Within DFT-PBEsol, a neutral Al vacancy (next to 12 Al) in TiAl6 in C2/m (56-atom cell, Ti-rich) is found to have a formation energy of 0.76 eV.
Within hybrid DFT (HSE06), a Mg atom occupying a Sc lattice site complexed with a Mg atom occupying a Sc lattice site in cubic scandium oxide in Ia-3 is found to have a (0/2-) transition level above the valence band of 1.37 eV and a (0/2-) transition level below the conduction band of 4.33 eV.
orthorhombic Al3Nb12Pt in Pmmm was studied in DFT (r2SCAN), where its atomic volume equals 17.4 A^3/atom.
tetragonal GaHf4Si in P4/mcc was studied in DFT (r2SCAN), where its Ga quadrupolar coupling constant CQ (absolute value) equals 29.4 MHz, its highest ν_NQR(Ga) equals 14.7 MHz, its electric field gradient Vzz at Si equals 4.52 ×10²¹ V/m² and its asymmetry parameter of the electric field gradient at Si equals 0.00.
Within r2SCANh, wurtz-stannite Ag2CdGeS4 is found to have a formation energy of -0.48 eV/atom.
Within r2SCAN+rVV10 shifted to the HSE06 gap, monoclinic Br6MgSn2 in C2/m is found to have a n(0) of 2.23, an ε∞ of 4.96, a refractive index at 589 nm of 2.34, a long-wavelength birefringence of 0.085, a refractive-index anisotropy at 589 nm of 0.104 and a reciprocal dispersive power of 14.
K2HgSiSe4 in I-42m (+2.4% uniaxial strain along [001]) was studied in DFT-PBEsol, where its strain energy Es equals 3.245 meV atom⁻¹ and its tension-positive uniaxial stress equals 1.636 GPa.
monoclinic CCrKO7P in P21 was studied in r2SCAN+U, where its me* along b equals 2.9 m0 and its me* (2° from a*) equals 37 m0.
Within r2SCAN+rVV10, AuNb2Se6 in C2/m is found to have a worst-axis resistivity scaling figure of merit ρ0 × λ of 243 ×10⁻¹⁶ Ω m².
tetragonal Ag2BGaO4 in I-4 was studied in N12-SX (remark: without LO-TO splitting), where its top zone-centre optical mode equals 899 1/cm.
Within r2SCAN+rVV10 with HSE06 band edges, P63/mcm Ta5N6(0001) on F-43m AlSb(111)B (remark: this method failed a lab check: a barrier's change between two metals on one substrate) is found to have an electron injection barrier of 0.375 eV and a hole injection barrier of 1.18 eV.
Within DFT (r2SCAN), a (11-1) slab of monoclinic praseodymium aluminum borate in C2/c (terminated by O over 2 O) is found to have a γ_surf of 0.95 J/m2.
tetragonal PtTiV2 in P42/mmc was studied in DFT (r2SCAN), where its Ti 3d electron count per atom (filled states) equals 3.0, its Ti 3d-band center vs. EF (occupied states) equals -1.75 eV, its V 3d electron count per atom (filled states) equals 3.9, its V 3d-band center vs. EF (occupied states) equals -1.65 eV, its Pt 5d electron count per atom (filled states) equals 8.8 and its Pt 5d-band center vs. EF (occupied states) equals -4.63 eV.
Within DFT (r2SCAN), AgGaTeS in Cc is found to have a Kurtz–Perry effective second-harmonic generation coefficient dKP of 59.1 pm/V, a d_max for E(2ω) ∥ E(ω) of 105 pm/V and a Miller's delta of 0.166 pm/V.
Within DFT-PBEsol, a (101) slab of tetragonal La4NiPd in P4/mcc (t_film = 4.7 Å) is found to have an electron work function of 2.77 eV.
β-lanthanum pentaborate (T = 300 K) was studied in DFT (r2SCAN), where its Λ_median of heat-carrying phonons equals 39 nm, its median group velocity of heat-carrying phonons equals 3.1 km/s and its median lifetime of heat-carrying phonons equals 10 ps.
monoclinic selenium dioxide in Cc was studied in r2SCAN and r2SCAN+rVV10 (remark: signs depend on the cell's orientation), where its ionic Pockels coefficient r11 equals -6.52 pm/V, its ionic Pockels coefficient r51 equals -6.19 pm/V, its ionic Pockels coefficient r23 equals 3.75 pm/V, its ionic Pockels coefficient r33 equals 2.14 pm/V, its ionic Pockels coefficient r53 equals -2.13 pm/V and its ionic Pockels coefficient r62 equals 1.94 pm/V.
WMoSeS3 in P-6m2 was studied in r2SCAN with spin–orbit coupling, where its spin splitting of the valence band equals 0.00 meV and its spin splitting of the conduction band equals 3 meV.
Within DFT (r2SCAN), orthorhombic lead palladium oxide in Imma is found to have a small-sphere absorption in water over the 400–700 nm range of 6.3 μm²/μm³ and a small-sphere absorption in water over the 700–1350 nm range of 0.85 μm²/μm³.
Within DFT (r2SCAN), monoclinic Ge2HfO7Sr in C2 is found to have an energy above hull (E_hull) of 10 meV atom⁻¹, an energy of cohesion of 5.94 eV/atom, a mass per unit volume of 5.73 g/cm^3 and a SOC-corrected formation energy of -2.680 eV/atom.
Within DFT (r2SCAN), tetragonal AsBaPd2Sn in P4/nmm is found to have a Ba 5p electron count per atom (filled states) of 6.0, a Ba 5p-band center vs. EF (occupied states) of -13.26 eV, a Pd 4d electron count per atom (filled states) of 9.4, a Pd 4d-band center vs. EF (occupied states) of -3.11 eV, a Sn 5s electron count per atom (filled states) of 1.5 and a Sn 5s-band center vs. EF (occupied states) of -7.35 eV.
Within hybrid DFT (HSE06), rhombohedral I2SiTm2 in R-3m (remark: 4f levels left out) is found to have a computed minimum direct energy gap of 0.91 eV.
Within LAK, tetragonal CaIn2Sb in P4/mmm (in the CaIn2Bi lattice) is found to have a mean density of states in a window of roughly ±0.2 eV centred on EF of 0.409 states/eV per atom.
Within B3PW91, cubic ClCu4I3 in P-43m ((001)-plane biaxial strain: -1.5%, cell clamped out of plane) (remark: doubtful: differences from other cells or methods may come from unequal k-meshes, smearings or other settings) is found to have a computed smallest direct gap of 2.581 eV.